We ran r2SCAN+SOC on KNaCeBr6 in P42nm and found that its SOC-induced valence-band spin splitting is 0.00 meV and its conduction-band spin splitting is 1 meV.